Calculated properties

I4/mmm SrGa4(112) on P4/nmm SnO(001) | r2SCAN+rVV10 with HSE06 band edges (remark: this method failed a lab check: a barrier's change between two metals on one substrate) | Schottky barrier height for electrons -0.25 eV | Schottky barrier height for holes 0.49 eV
P42/mnm RuO2(100) on P21/c Ba2TiO4(10-1) | r2SCAN+rVV10 with HSE06 band edges (remark: this method failed a lab check: a barrier's change between two metals on one substrate) | Schottky barrier height for electrons 3.42 eV | Schottky barrier height for holes 2.34 eV
P-3m1 discandium carbide (0001)/C2/m alumina (100) stack | r2SCAN+rVV10 with HSE06 band edges (remark: this method failed a lab check: a barrier's change between two metals on one substrate) | Schottky barrier height for electrons 1.29 eV | Schottky barrier height for holes 5.35 eV
hafnium digermanide contact on InGaAs₂ (110) | r2SCAN with HSE06 band edges (remark: this method failed a lab check: a barrier's change between two contacts on one III–V crystal; this method failed a lab check: a barrier's change between two nitrides or other such compounds on Si or Ge) | Schottky barrier height for electrons -0.19 eV | Schottky barrier height for holes 0.70 eV
Ti₃Pd₅ contact on gallium arsenide (100) | r2SCAN with HSE06 band edges (remark: this method failed its lab check) | Schottky barrier height for electrons 0.74 eV | Schottky barrier height for holes 0.49 eV
P4/mcc tantalum tetratelluride (100)/P6₃/m actinium bromide (11-20) stack | r2SCAN+rVV10 with HSE06 band edges (remark: this method failed a lab check: a barrier's change between two metals on one substrate) | Schottky barrier height for electrons 1.88 eV | Schottky barrier height for holes 3.05 eV
CaSi on BeTe(001) | r2SCAN with HSE06 band edges (remark: this method failed a lab check: a barrier's change between two contacts on one III–V crystal; this method failed a lab check: a barrier's change between two nitrides or other such compounds on Si or Ge) | Schottky barrier height for electrons 1.44 eV | Schottky barrier height for holes 0.968 eV
Fm-3m Cu(100) on Pmc21 InGaN2(100) [wurtzite (11-20)] | r2SCAN+rVV10 with HSE06 band edges (remark: this method failed a lab check: a barrier's change between two metals on one substrate) | Schottky barrier height for electrons 0.264 eV | Schottky barrier height for holes 1.33 eV
R-3m Y2C(10-14) on P-43m Cu3VS4(100) | r2SCAN+rVV10 with HSE06 band edges (remark: this method failed a lab check: a barrier's change between two metals on one substrate) | Schottky barrier height for electrons 0.51 eV | Schottky barrier height for holes 1.50 eV
P_Ge at the NiGe(212)/Ge(001) interface, incorporated dose: 1.55x10^14 at/cm2 | DFT-HSE06 (remark: an idealized interface; the same calculation in r2SCAN failed its lab check) | barrier height for electrons (ΦB,n) 0.59 eV | p-type Schottky barrier height 0.15 eV
P21/m HfTe3(001) on R-3c Al2O3(0001) | r2SCAN+rVV10 with HSE06 band edges (remark: this method failed a lab check: a barrier's change between two metals on one substrate) | Schottky barrier height for electrons 6.44 eV | Schottky barrier height for holes 1.75 eV
P63/mmc Ta4AlC3(0001) on Fm-3m BaSe(100) | r2SCAN+rVV10 with HSE06 band edges (remark: this method failed a lab check: a barrier's change between two metals on one substrate) | Schottky barrier height for electrons 0.0104 eV | Schottky barrier height for holes 2.66 eV